Simulation summary

BiAuCl6 (space group P-1)
functional: r²SCAN+rVV10
electron density of states mass: 5.2 m_e
effective density of conduction states at 300 K: 3e+20 per cm³
distance to the next conduction band: 0.08 eV
hole mass: 7.5 m_e
hole density of states mass: 8.7 m_e
effective density of valence states at 300 K: 6.4e+20 per cm³

CsSe2IO8 (space group C2/m)
functional: r²SCAN
electron density of states mass: 3.2 m_e
effective density of conduction states at 300 K: 1.5e+20 per cm³
distance to the next conduction band: 1.27 eV
hole mass: 6.8 m_e
hole density of states mass: 12 m_e
effective density of valence states at 300 K: 1.1e+21 per cm³

C16H20MnN6O8 (space group P-1)
functional: r²SCAN+rVV10
electron density of states mass: 2.8 m_e
effective density of conduction states at 300 K: 1.2e+20 per cm³
distance to the next conduction band of its spin: 0.34 eV
distance to the conduction bottom of the other spin: 0.02 eV
hole density of states mass: 15 m_e
effective density of valence states at 300 K: 1.4e+21 per cm³

Cs4HfTe4 (space group I-42m)
functional: r²SCAN+rVV10
electron density of states mass: 0.97 m_e
effective density of conduction states at 300 K: 2.4e+19 per cm³
distance to the next conduction band: 0.14 eV
hole mass: 3.2 m_e
hole density of states mass: 4.4 m_e
effective density of valence states at 300 K: 2.3e+20 per cm³

C7H9N3O (space group P21/c)
functional: r²SCAN+rVV10
electron density of states mass: 2.7 m_e
effective density of conduction states at 300 K: 1.1e+20 per cm³
distance to the next conduction band: 0.04 eV
hole mass: 4.8 m_e
hole density of states mass: 7.6 m_e
effective density of valence states at 300 K: 5.2e+20 per cm³

UFe4P12 (space group Im-3)
functional: r²SCAN
electron density of states mass: 11 m_e
effective density of conduction states at 300 K: 9.1e+20 per cm³
distance to the next conduction band of its spin: 0.17 eV
distance to the conduction bottom of the other spin: 0.65 eV
hole mass: 0.88 m_e
hole density of states mass: 0.56 m_e

Hg7InS6Cl5 (space group P-1)
functional: r²SCAN+rVV10
electron density of states mass: 0.35 m_e
effective density of conduction states at 300 K: 5.2e+18 per cm³
distance to the next conduction band: 0.81 eV
hole mass: 3.1 m_e
hole density of states mass: 3.9 m_e
effective density of valence states at 300 K: 1.9e+20 per cm³

Ca2Te3O8 (space group P-1)
functional: r²SCAN
electron density of states mass: 2.8 m_e
effective density of conduction states at 300 K: 1.2e+20 per cm³
distance to the next conduction band: 0.21 eV
hole mass: 2.7 m_e
hole density of states mass: 3.6 m_e
effective density of valence states at 300 K: 1.7e+20 per cm³

Zn3MnO4 (space group Pmn21)
functional: r²SCAN+U
electron density of states mass: 0.10 m_e
effective density of conduction states at 300 K: 8.2e+17 per cm³
distance to the next conduction band of its spin: 4.44 eV
distance to the conduction bottom of the other spin: 0.37 eV
hole mass: 1.9 m_e
hole density of states mass: 1.5 m_e

C5H8N4O (space group P21/c)
functional: r²SCAN+rVV10
electron density of states mass: 14 m_e
effective density of conduction states at 300 K: 1.3e+21 per cm³
distance to the next conduction band: 0.00 eV
hole mass: 12 m_e
hole density of states mass: 11 m_e
effective density of valence states at 300 K: 9.2e+20 per cm³

LaMn2AmO6 (space group Pmc21)
functional: r²SCAN+U
electron density of states mass: 1.0 m_e
effective density of conduction states at 300 K: 2.6e+19 per cm³
distance to the next conduction band of its spin: 1.17 eV
distance to the conduction bottom of the other spin: 0.61 eV
hole mass: 25 m_e
hole density of states mass: 18 m_e

CaAsF5 (space group P21/c)
functional: r²SCAN
electron density of states mass: 5.0 m_e
effective density of conduction states at 300 K: 2.8e+20 per cm³
distance to the next conduction band: 0.00 eV
hole mass: 6.6 m_e
hole density of states mass: 5.6 m_e
effective density of valence states at 300 K: 3.3e+20 per cm³

gallium(III) arsenate (space group Cmcm)
functional: r²SCAN
electron density of states mass: 0.33 m_e
effective density of conduction states at 300 K: 4.7e+18 per cm³
distance to the next conduction band: 2.69 eV
hole mass: 2.0 m_e
hole density of states mass: 3.0 m_e
effective density of valence states at 300 K: 1.3e+20 per cm³

silicon(IV) oxide (space group C222)
functional: r²SCAN
electron density of states mass: 0.62 m_e
effective density of conduction states at 300 K: 1.2e+19 per cm³
distance to the next conduction band: 0.66 eV
hole mass: 49 m_e
hole density of states mass: 17 m_e
effective density of valence states at 300 K: 1.7e+21 per cm³

mercury(II) sulfide (space group Fddd)
functional: r²SCAN+rVV10
electron density of states mass: 0.17 m_e
effective density of conduction states at 300 K: 1.8e+18 per cm³
distance to the next conduction band: 1.86 eV
hole mass: 0.45 m_e
hole density of states mass: 0.95 m_e
effective density of valence states at 300 K: 2.3e+19 per cm³

Pr3Si6N11 (space group P4bm)
functional: r²SCAN
electron density of states mass: 1.6 m_e
effective density of conduction states at 300 K: 5.2e+19 per cm³
distance to the next conduction band: 0.00 eV
hole mass: 1.5 m_e
hole density of states mass: 1.6 m_e
effective density of valence states at 300 K: 5.1e+19 per cm³

NaBa4Ru3O12 (space group P63mc)
functional: r²SCAN
electron density of states mass: 7.4 m_e
effective density of conduction states at 300 K: 5.1e+20 per cm³
distance to the next conduction band of its spin: 0.05 eV
hole mass: 19 m_e
hole density of states mass: 21 m_e
effective density of valence states at 300 K: 2.4e+21 per cm³

LaY3O6 (space group Ia-3)
functional: r²SCAN
electron density of states mass: 0.57 m_e
effective density of conduction states at 300 K: 1.1e+19 per cm³
distance to the next conduction band: 0.12 eV
hole mass: 3.3 m_e
hole density of states mass: 9.0 m_e
effective density of valence states at 300 K: 6.8e+20 per cm³

CsLaGe2Br8 (space group P-1)
functional: r²SCAN+rVV10
electron density of states mass: 2.3 m_e
effective density of conduction states at 300 K: 8.9e+19 per cm³
distance to the next conduction band: 0.18 eV
hole mass: 2.4 m_e
hole density of states mass: 3.2 m_e
effective density of valence states at 300 K: 1.4e+20 per cm³

Sc2CHF (space group P3m1)
functional: r²SCAN
electron density of states mass: 3.9 m_e
effective density of conduction states at 300 K: 1.9e+20 per cm³
distance to the next conduction band: 2.39 eV
hole mass: 1.9 m_e
hole density of states mass: 2.0 m_e
effective density of valence states at 300 K: 7.1e+19 per cm³

C4H8Cd3N6O10S2 (space group P21/c)
functional: r²SCAN+rVV10
electron density of states mass: 0.63 m_e
effective density of conduction states at 300 K: 1.3e+19 per cm³
distance to the next conduction band: 0.65 eV
hole mass: 15 m_e
hole density of states mass: 16 m_e
effective density of valence states at 300 K: 1.6e+21 per cm³

Mo5O14 (space group P-1)
functional: r²SCAN+U
electron density of states mass: 3.5 m_e
effective density of conduction states at 300 K: 1.7e+20 per cm³
distance to the next conduction band of its spin: 0.00 eV
hole mass: 1.2 m_e
hole density of states mass: 2.9 m_e
effective density of valence states at 300 K: 1.2e+20 per cm³

Li2La2O2TeSe (space group P4mm)
functional: r²SCAN
electron density of states mass: 0.73 m_e
effective density of conduction states at 300 K: 1.6e+19 per cm³
distance to the next conduction band: 0.11 eV
hole mass: 0.70 m_e
hole density of states mass: 5.2 m_e
effective density of valence states at 300 K: 3e+20 per cm³

LaZr3F15 (space group R3m)
functional: r²SCAN
electron density of states mass: 22 m_e
effective density of conduction states at 300 K: 2.6e+21 per cm³
distance to the next conduction band: 0.00 eV
hole mass: 23 m_e
hole density of states mass: 15 m_e
effective density of valence states at 300 K: 1.5e+21 per cm³

Na2Ca2OsO6 (space group C2/m)
functional: r²SCAN
electron density of states mass: 20 m_e
effective density of conduction states at 300 K: 2.2e+21 per cm³
distance to the next conduction band of its spin: 0.50 eV
hole mass: 7.3 m_e
hole density of states mass: 7.8 m_e
effective density of valence states at 300 K: 5.4e+20 per cm³

In2IrO6 (space group P42/mnm)
functional: r²SCAN
electron density of states mass: 2.6 m_e
effective density of conduction states at 300 K: 1e+20 per cm³
distance to the next conduction band of its spin: 0.01 eV
hole mass: 2.7 m_e
hole density of states mass: 8.0 m_e
effective density of valence states at 300 K: 5.7e+20 per cm³

Ba3Sr3Mo2N8 (space group P212121)
functional: r²SCAN
electron density of states mass: 2.0 m_e
effective density of conduction states at 300 K: 7.3e+19 per cm³
distance to the next conduction band: 0.00 eV
hole mass: 8.6 m_e
hole density of states mass: 9.0 m_e
effective density of valence states at 300 K: 6.8e+20 per cm³

C10H11Cl4CuN3 (space group P-1)
functional: r²SCAN+rVV10
electron density of states mass: 16 m_e
effective density of conduction states at 300 K: 1.7e+21 per cm³
distance to the next conduction band of its spin: 1.44 eV
hole mass: 31 m_e
hole density of states mass: 14 m_e
effective density of valence states at 300 K: 1.2e+21 per cm³

Tl2InSbCl6 (space group R3)
functional: r²SCAN+rVV10
electron density of states mass: 4.5 m_e
effective density of conduction states at 300 K: 2.4e+20 per cm³
distance to the next conduction band: 0.16 eV
hole mass: 1.5 m_e
hole density of states mass: 1.4 m_e
effective density of valence states at 300 K: 4.1e+19 per cm³

Cs2LiCaCl5 (space group Cmc21)
functional: r²SCAN+rVV10
electron density of states mass: 1.7 m_e
effective density of conduction states at 300 K: 5.5e+19 per cm³
distance to the next conduction band: 0.06 eV
hole mass: 8.1 m_e
hole density of states mass: 8.4 m_e
effective density of valence states at 300 K: 6.1e+20 per cm³

NaTc2Br8 (space group P-1)
functional: r²SCAN+rVV10
electron density of states mass: 4.9 m_e
effective density of conduction states at 300 K: 2.7e+20 per cm³
distance to the next conduction band of its spin: 0.08 eV
hole mass: 16 m_e
hole density of states mass: 11 m_e
effective density of valence states at 300 K: 9.5e+20 per cm³

KHoZnSe3 (space group Cmcm)
functional: r²SCAN+rVV10
electron density of states mass: 0.72 m_e
effective density of conduction states at 300 K: 1.5e+19 per cm³
distance to the next conduction band: 0.32 eV
hole mass: 0.62 m_e
hole density of states mass: 1.1 m_e
effective density of valence states at 300 K: 2.8e+19 per cm³